According to DFT (r2SCAN), BaPd4Ag2 (I4/mmm) has a convex hull distance ΔE<sub>hull</sub> of 89 meV atom⁻¹, an atomization energy per atom of 3.70 eV/atom, a total density of states (TDOS) at E<sub>F</sub> of 0.35 per eV per atom, a Sommerfeld constant without mass enhancement of 5.81 mJ/(mol K²) and a calculated density of 9.72 g/cc. At the DFT (r2SCAN) level, tetragonal ErZnSn<sub>2</sub> (No. 129) (remark: 4f levels left out) shows a convex hull distance ΔE<sub>hull</sub> of 31 meV atom⁻¹, a total density of states (TDOS) at E<sub>F</sub> of 0.38 per eV per atom, a Sommerfeld constant without mass enhancement of 3.64 mJ/(mol K²), a calculated density of 8.60 g/cc and an E<sub>form</sub> (SOC) of -0.453 eV/atom. At the DFT (r2SCAN) level, tetragonal AcFeCoSi<sub>2</sub> (No. 119) shows a convex hull distance ΔE<sub>hull</sub> of 47 meV atom⁻¹, an atomization energy per atom of 4.91 eV/atom, a total density of states (TDOS) at E<sub>F</sub> of 0.54 per eV per atom, a Sommerfeld constant without mass enhancement of 6.40 mJ/(mol K²), a calculated density of 7.38 g/cc and an E<sub>form</sub> (SOC) of -0.468 eV/atom. According to DFT (r2SCAN), cubic TiTaMoCo (No. 216) has a convex hull distance ΔE<sub>hull</sub> of 94 meV atom⁻¹, an atomization energy per atom of 5.96 eV/atom, a total density of states (TDOS) at E<sub>F</sub> of 0.36 per eV per atom, a Sommerfeld constant without mass enhancement of 3.44 mJ/(mol K²), a calculated density of 10.68 g/cc and an E<sub>form</sub> (SOC) of -0.212 eV/atom. At the DFT (r2SCAN) level, cubic ScCoRhSn (No. 216) shows a convex hull distance ΔE<sub>hull</sub> of 15 meV atom⁻¹, an atomization energy per atom of 5.03 eV/atom, a total density of states (TDOS) at E<sub>F</sub> of 0.28 per eV per atom, a Sommerfeld constant without mass enhancement of 2.64 mJ/(mol K²), a calculated density of 8.50 g/cc and an E<sub>form</sub> (SOC) of -0.665 eV/atom. At the DFT (r2SCAN) level, monoclinic ScPd<sub>2</sub>Zn<sub>2</sub> (No. 12) shows a convex hull distance ΔE<sub>hull</sub> of 34 meV atom⁻¹, an atomization energy per atom of 3.68 eV/atom, a total density of states (TDOS) at E<sub>F</sub> of 0.37 per eV per atom, a Sommerfeld constant without mass enhancement of 4.40 mJ/(mol K²) and a calculated density of 8.15 g/cc. At the r²SCAN+U level, monoclinic W<sub>3</sub>O<sub>6</sub>(P<sub>2</sub>O<sub>7</sub>) (No. 11) shows a convex hull distance ΔE<sub>hull</sub> of 11 meV atom⁻¹, a total density of states (TDOS) at E<sub>F</sub> of 0.02 per eV per atom, a Sommerfeld constant without mass enhancement of 0.9 mJ/(mol K²), a calculated density of 5.44 g/cc and a density of states at the Fermi energy including spin-orbit interaction of 0.04 per eV per atom. At the DFT (r2SCAN) level, tetragonal Sc<sub>9</sub>MgZr<sub>2</sub> (No. 123) shows a convex hull distance ΔE<sub>hull</sub> of 66 meV atom⁻¹, an atomization energy per atom of 4.06 eV/atom, a total density of states (TDOS) at E<sub>F</sub> of 1.12 per eV per atom, a Sommerfeld constant without mass enhancement of 31.6 mJ/(mol K²) and a calculated density of 3.46 g/cc. At the DFT (r2SCAN) level, hexagonal Mn<sub>2</sub>IrN (No. 187) shows a convex hull distance ΔE<sub>hull</sub> of 137 meV atom⁻¹, an atomization energy per atom of 4.98 eV/atom, a total density of states (TDOS) at E<sub>F</sub> of 0.48 per eV per atom, a Sommerfeld constant without mass enhancement of 4.52 mJ/(mol K²), a calculated density of 11.58 g/cc and an E<sub>form</sub> (SOC) of -0.391 eV/atom. According to r²SCAN+rVV10, CaLa2YAs4 (P2/m) has a convex hull distance ΔE<sub>hull</sub> of 87 meV atom⁻¹, an atomization energy per atom of 5.02 eV/atom, a total density of states (TDOS) at E<sub>F</sub> of 0.61 per eV per atom, a Sommerfeld constant without mass enhancement of 11.44 mJ/(mol K²) and a calculated density of 5.34 g/cc. According to DFT (r2SCAN), monoclinic Na<sub>3</sub>Cd<sub>2</sub>HfO<sub>6</sub> (No. 12) has a convex hull distance ΔE<sub>hull</sub> of 58 meV atom⁻¹, an atomization energy per atom of 4.38 eV/atom, a total density of states (TDOS) at E<sub>F</sub> of 0.30 per eV per atom, a Sommerfeld constant without mass enhancement of 8.5 mJ/(mol K²), a calculated density of 6.20 g/cc and an E<sub>form</sub> (SOC) of -1.983 eV/atom. According to DFT (r2SCAN), orthorhombic Ti<sub>2</sub>Co<sub>2</sub>Pt (No. 63) has a convex hull distance ΔE<sub>hull</sub> of 54 meV atom⁻¹, an atomization energy per atom of 5.41 eV/atom, a total density of states (TDOS) at E<sub>F</sub> of 0.42 per eV per atom, a Sommerfeld constant without mass enhancement of 5.00 mJ/(mol K²), a calculated density of 10.01 g/cc and an E<sub>form</sub> (SOC) of -0.507 eV/atom. According to DFT (r2SCAN), monoclinic ScHf<sub>2</sub>ZrP<sub>4</sub> (No. 10) has a convex hull distance ΔE<sub>hull</sub> of 31 meV atom⁻¹, an atomization energy per atom of 6.01 eV/atom, a total density of states (TDOS) at E<sub>F</sub> of 0.38 per eV per atom, a Sommerfeld constant without mass enhancement of 7.12 mJ/(mol K²), a calculated density of 7.04 g/cc and an E<sub>form</sub> (SOC) of -1.508 eV/atom. At the DFT (r2SCAN) level, orthorhombic LiCa<sub>2</sub>Rh<sub>2</sub> (No. 71) shows a convex hull distance ΔE<sub>hull</sub> of 0.0 meV atom⁻¹, an atomization energy per atom of 3.65 eV/atom, a total density of states (TDOS) at E<sub>F</sub> of 0.36 per eV per atom, a Sommerfeld constant without mass enhancement of 4.20 mJ/(mol K²) and a calculated density of 4.74 g/cc. At the DFT (r2SCAN) level, tetragonal NiPtSi (No. 129) shows a convex hull distance ΔE<sub>hull</sub> of 0.0 meV atom⁻¹, an atomization energy per atom of 5.66 eV/atom, a total density of states (TDOS) at E<sub>F</sub> of 0.11 per eV per atom, a Sommerfeld constant without mass enhancement of 0.75 mJ/(mol K²), a calculated density of 12.35 g/cc and an E<sub>form</sub> (SOC) of -0.633 eV/atom. According to DFT (r2SCAN), tetragonal LaNiP<sub>2</sub> (No. 119) has a convex hull distance ΔE<sub>hull</sub> of 61 meV atom⁻¹, an atomization energy per atom of 4.95 eV/atom, a total density of states (TDOS) at E<sub>F</sub> of 0.42 per eV per atom, a Sommerfeld constant without mass enhancement of 3.92 mJ/(mol K²) and a calculated density of 5.84 g/cc. At the DFT (r2SCAN) level, tetragonal Ti<sub>2</sub>AuIn (No. 123) shows a convex hull distance ΔE<sub>hull</sub> of 0.0 meV atom⁻¹, an atomization energy per atom of 4.20 eV/atom, a total density of states (TDOS) at E<sub>F</sub> of 0.55 per eV per atom, a Sommerfeld constant without mass enhancement of 5.20 mJ/(mol K²), a calculated density of 9.45 g/cc and an E<sub>form</sub> (SOC) of -0.422 eV/atom. According to DFT (r2SCAN), tetragonal BaAl<sub>2</sub>Ge<sub>2</sub> (No. 139) has a convex hull distance ΔE<sub>hull</sub> of 106 meV atom⁻¹, an atomization energy per atom of 3.78 eV/atom, a total density of states (TDOS) at E<sub>F</sub> of 0.24 per eV per atom, a Sommerfeld constant without mass enhancement of 2.85 mJ/(mol K²) and a calculated density of 4.80 g/cc. According to DFT (r2SCAN), monoclinic AgCu<sub>4</sub>F<sub>8</sub> (No. 12) has a convex hull distance ΔE<sub>hull</sub> of 128 meV atom⁻¹, an atomization energy per atom of 3.52 eV/atom, a total density of states (TDOS) at E<sub>F</sub> of 0.86 per eV per atom, a Sommerfeld constant without mass enhancement of 26.4 mJ/(mol K²) and a calculated density of 4.45 g/cc. According to DFT (r2SCAN), monoclinic CaAgO<sub>2</sub> (No. 12) has a convex hull distance ΔE<sub>hull</sub> of 0.0 meV atom⁻¹, an atomization energy per atom of 4.39 eV/atom, a total density of states (TDOS) at E<sub>F</sub> of 0.02 per eV per atom, a Sommerfeld constant without mass enhancement of 0.24 mJ/(mol K²) and a calculated density of 5.59 g/cc. According to DFT (r2SCAN), tetragonal ZrTi<sub>2</sub>Mo (No. 123) has a convex hull distance ΔE<sub>hull</sub> of 61 meV atom⁻¹, an atomization energy per atom of 5.18 eV/atom, a total density of states (TDOS) at E<sub>F</sub> of 1.56 per eV per atom, a Sommerfeld constant without mass enhancement of 14.72 mJ/(mol K²) and a calculated density of 6.50 g/cc. According to DFT (r2SCAN), monoclinic Ba<sub>3</sub>Al<sub>2</sub>Si<sub>4</sub> (No. 12) has a convex hull distance ΔE<sub>hull</sub> of 18 meV atom⁻¹, an atomization energy per atom of 4.00 eV/atom, a total density of states (TDOS) at E<sub>F</sub> of 0.05 per eV per atom, a Sommerfeld constant without mass enhancement of 1.17 mJ/(mol K²) and a calculated density of 4.08 g/cc. At the DFT (r2SCAN) level, Fe2Sb3Te (Pm) shows a convex hull distance ΔE<sub>hull</sub> of 76 meV atom⁻¹, an atomization energy per atom of 3.17 eV/atom, a total density of states (TDOS) at E<sub>F</sub> of 0.29 per eV per atom, a Sommerfeld constant without mass enhancement of 4.08 mJ/(mol K²), a calculated density of 7.94 g/cc and an E<sub>form</sub> (SOC) of 0.035 eV/atom. According to DFT (r2SCAN), trigonal HfTi<sub>3</sub>Al<sub>2</sub> (No. 164) has a convex hull distance ΔE<sub>hull</sub> of 31 meV atom⁻¹, an atomization energy per atom of 4.94 eV/atom, a total density of states (TDOS) at E<sub>F</sub> of 0.95 per eV per atom, a Sommerfeld constant without mass enhancement of 13.50 mJ/(mol K²), a calculated density of 6.02 g/cc and an E<sub>form</sub> (SOC) of -0.340 eV/atom. According to r²SCAN+U, rhombohedral Na<sub>5</sub>Ce<sub>3</sub>O<sub>8</sub> (No. 166) has a convex hull distance ΔE<sub>hull</sub> of 32 meV atom⁻¹, a total density of states (TDOS) at E<sub>F</sub> of 0.58 per eV per atom, a Sommerfeld constant without mass enhancement of 21.9 mJ/(mol K²) and a calculated density of 4.73 g/cc. According to DFT (r2SCAN), tetragonal Sr<sub>2</sub>MgAu<sub>4</sub>Zn<sub>3</sub> (No. 115) has a convex hull distance ΔE<sub>hull</sub> of 21 meV atom⁻¹, an atomization energy per atom of 2.92 eV/atom, a total density of states (TDOS) at E<sub>F</sub> of 0.40 per eV per atom, a Sommerfeld constant without mass enhancement of 9.5 mJ/(mol K²), a calculated density of 9.00 g/cc and an E<sub>form</sub> (SOC) of -0.586 eV/atom. According to r²SCAN+rVV10, rhombohedral AuSn<sub>2</sub>Se (No. 166) has a convex hull distance ΔE<sub>hull</sub> of 69 meV atom⁻¹, an atomization energy per atom of 3.60 eV/atom, a total density of states (TDOS) at E<sub>F</sub> of 0.42 per eV per atom, a Sommerfeld constant without mass enhancement of 3.96 mJ/(mol K²), a calculated density of 8.94 g/cc and an E<sub>form</sub> (SOC) of -0.235 eV/atom. According to r²SCAN+rVV10, monoclinic BaAuGeTe<sub>3</sub> (No. 11) has a convex hull distance ΔE<sub>hull</sub> of 138 meV atom⁻¹, an atomization energy per atom of 3.58 eV/atom, a total density of states (TDOS) at E<sub>F</sub> of 0.55 per eV per atom, a Sommerfeld constant without mass enhancement of 7.74 mJ/(mol K²), a calculated density of 7.04 g/cc and an E<sub>form</sub> (SOC) of -0.645 eV/atom. According to r²SCAN+rVV10, cubic AuCr<sub>2</sub>Te<sub>4</sub> (No. 227) has a convex hull distance ΔE<sub>hull</sub> of 0.0 meV atom⁻¹, an atomization energy per atom of 3.40 eV/atom, a total density of states (TDOS) at E<sub>F</sub> of 0.34 per eV per atom, a Sommerfeld constant without mass enhancement of 5.53 mJ/(mol K²), a calculated density of 7.34 g/cc and an E<sub>form</sub> (SOC) of -0.347 eV/atom. At the DFT (r2SCAN) level, MgCu4Zn8 (I4/mmm) shows a convex hull distance ΔE<sub>hull</sub> of 22 meV atom⁻¹, an atomization energy per atom of 2.35 eV/atom, a total density of states (TDOS) at E<sub>F</sub> of 0.16 per eV per atom, a Sommerfeld constant without mass enhancement of 4.8 mJ/(mol K²) and a calculated density of 7.40 g/cc. According to DFT (r2SCAN), orthorhombic ZrTi<sub>2</sub>Te (No. 63) has a convex hull distance ΔE<sub>hull</sub> of 55 meV atom⁻¹, an atomization energy per atom of 4.80 eV/atom, a total density of states (TDOS) at E<sub>F</sub> of 0.70 per eV per atom, a Sommerfeld constant without mass enhancement of 6.60 mJ/(mol K²), a calculated density of 6.56 g/cc and an E<sub>form</sub> (SOC) of -0.460 eV/atom. According to DFT (r2SCAN), tetragonal ScCoIr<sub>2</sub>B (No. 123) has a convex hull distance ΔE<sub>hull</sub> of 92 meV atom⁻¹, an atomization energy per atom of 6.47 eV/atom, a total density of states (TDOS) at E<sub>F</sub> of 0.28 per eV per atom, a Sommerfeld constant without mass enhancement of 3.30 mJ/(mol K²), a calculated density of 12.44 g/cc and an E<sub>form</sub> (SOC) of -0.608 eV/atom.